When the point defect Ag_{Al} in Al₄C₂SeS [I4̄] is calculated with the study of a defect (r2SCAN, along one configuration coordinate), the full width at half height of the defect luminescence band at 300 K is 0.31 eV and the defect Huang-Rhys factor S is 5.7.
When the point defect Cu_{Pb} in Ti₂ZrPb₃O₉ [Pmm2] is calculated with the study of a defect (r2SCAN, along one configuration coordinate), the full width at half height of the defect luminescence band at 300 K is 0.66 eV and the defect Huang-Rhys factor S is 20.6.
We ran the study of a defect (r2SCAN, along one configuration coordinate) on Hg on Al's site in GaAl7N8 [Cm] and found that its full width at half height of the defect luminescence band at 300 K is 0.47 eV and its defect Huang-Rhys factor S is 6.4.
We ran the study of a defect (r2SCAN, along one configuration coordinate) on the point defect Sc_{Ge} in Cu₂GeO₃ [Cc] and found that its full width at half height of the defect luminescence band at 300 K is 0.28 eV and its defect Huang-Rhys factor S is 4.5.